DFT results

r²SCAN+rVV10 predicts that ZnInPSe (R3m, No. 160) has a unit-cell volume (hexagonal axes, 12 atoms) of 289.6 Å³.